When CaPbZr2O6 (P1, #1) is calculated with r²SCAN with the gap of HSE06, with independent particles, the film's extinction coefficient k at 532 nm is 0.00 and the film's refractive index n at 532 nm is 2.23.
We ran DFT (r2SCAN) on L12-ordered Fe3Pt and found that its spin moment of Fe is 3.13 μB and its spin moment of Pt is 0.39 μB. As measured, it has an ordered moment of 2.7 μB (ordered fcc, for Fe) and an ordered moment of 0.5 μB (ordered fcc, for Pt).
When WMoTeSeS2 (P3m1) is calculated with hybrid DFT (HSE06), the calculated band gap with spin-orbit coupling is 0.00 eV.
When NaTlSiO4 (Pnma, #62) is calculated with DFT (r2SCAN), the mean Bader basin volume (Na) is 8.1 Å³, the mean Bader basin volume (Tl) is 16.2 Å³, the mean Bader basin volume (Si) is 2.9 Å³ and the mean Bader basin volume (O) is 15.7 Å³.
When Mg_Y in YSc2N3 (P-3m1, #164) is calculated with hybrid DFT (HSE06), the transition level above valence band (0/-1) is 0.00 eV and the transition level below conduction band (0/-1) is 0.91 eV.
We ran hybrid DFT (HSE06) on a random alloy of CuIn0.25B0.75Se2 (I-42d) and found that its calculated band gap is 2.11 eV.
We ran DFT (r2SCAN) on Y2Zr3Ga4 (P21/c) and found that its field gradient Vzz (Y) is 3.37 ×10²¹ V/m² and its field gradient's asymmetry (Y) is 0.36.
When Ca2Ni5Si4 (Fmmm, #69) is calculated with DFT (r2SCAN), the elastic constant (C11) is 189 GPa, the elastic constant (C12) is 67.4 GPa, the elastic constant (C13) is 129 GPa, the elastic constant (C22) is 135 GPa, the elastic constant (C23) is 84.8 GPa and the elastic constant (C33) is 183 GPa.
When Sr3MnNb2O9 (P-3m1, #164) is calculated with r²SCAN+U, the field gradient Vzz (Mn) is -1.02 ×10²¹ V/m², the field gradient's asymmetry (Mn) is 0.03, the quadrupole coupling size (Mn) is 8.16 MHz, the highest NQR line (Mn) is 2.45 MHz, the field gradient Vzz (Nb) is 1.33 ×10²¹ V/m² and the field gradient's asymmetry (Nb) is 0.01.
We ran r²SCAN with HSE06 band edges on S on O's site in CaO2 (C2/c) (in equilibrium with the phases into which the crystal would decompose) (remark: further charges may be stable) and found that its formation energy with Fermi level at valence band top (charge +1) is 8.54 eV and its formation energy with Fermi level at valence band top (charge 0) is 9.61 eV.
We ran DFT (PBEsol) on Sc2SiTe (R3m, #160) and found that its lowest optical phonon at the zone centre (negative if imaginary) is 132.1 cm⁻¹, its resistivity from phonons at 300 K (in the basal plane) is 32.85 μΩ cm, its resistivity from phonons at 300 K (along c) is 27.56 μΩ cm, its electron-phonon coupling constant λ is 0.189 and its electrons' mean free path at 300 K is 11.62 nm.
We ran r²SCAN+U shifted to the HSE06 gap on CdNi2TeO6 (R3, #146) and found that its refractive index at 589 nm (across c) is 2.10 and its refractive index at 589 nm (along c) is 2.08.
We ran DFT (r2SCAN) on ErNi9In2 (P4/mbm) and found that its formation energy is -0.22 eV per atom.
We ran r²SCAN+rVV10 on silver bismuth telluride (R-3m, #166) and found that its nearest neighbours (Ag–Te) is 3.01 Å and its nearest neighbours (Bi–Te) is 3.15 Å.
We ran DFT (r2SCAN) on CaMgRh (P-62m, #189) and found that its plasma frequency is 3.15 eV, its rms Fermi velocity is 4.37 ×10⁵ m/s, its resistivity times mean free path is 22.9 ×10⁻¹⁶ Ω m², its lowest plasma frequency is 3.12 eV, its highest plasma frequency is 3.19 eV and its resistivity times mean free path along best axis is 22.6 ×10⁻¹⁶ Ω m².
When MoAlSb (I4mm, #107) is calculated with DFT (r2SCAN), the absorption of a small sphere in water (400 to 700 nm) is 5.0 μm²/μm³ and the absorption of a small sphere in water (700 to 1350 nm) is 1.1 μm²/μm³.
When Y2TiInN (P4/mmm, #123) is calculated with DFT (r2SCAN), the volume is 20.1 Å³ per atom.
We ran DFT (r2SCAN) on a (1 1 0)-oriented cubic dititanium carbide surface (terminated by a half-occupied layer of Ti2C over Ti2C and Ti2C) and found that its outer atoms move out from slab middle (Ti) is -0.11 Å and its outer atoms move out from slab middle (C) is -0.08 Å.
We ran r²SCAN+rVV10 on RbInNpCl6 (P4_2nm, #102) and found that its hole mass (in the ab plane) is 5.7 m_e and its hole mass (along c) is 1.8 m_e.
When Cu2HgSnSeTe3 (Cm, #8) is calculated with MACE-MPA-0 (machine-learned potential), the bulk modulus is 42 GPa.
When KSc(CO3)2 (R-3, #148) is calculated with DFT (r2SCAN), the formation energy is -2.27 eV per atom.
When Ca5Al5Sn (P-6m2) is calculated with DFT (r2SCAN), the net magnetic moment is 0.00 μB per atom.
We ran DFT (r2SCAN) on CoNi (C2/m, #12) and found that its density of states within about 0.2 eV of the Fermi level is 0.880 states/eV per atom, its mean Fermi velocity is 3.318 10⁵ m/s, its spin polarisation near the Fermi level is -71.67 % and its largest spin moment on one atom is 1.888 μB. In experiments on CoNi (Fm-3m), the ordered moment is 1.8 μB (for Co, neutron diffraction).
We ran hybrid DFT (HSE06) on MnCr(PO4)2 (P1, #1) and found that its calculated least direct gap is 2.77 eV.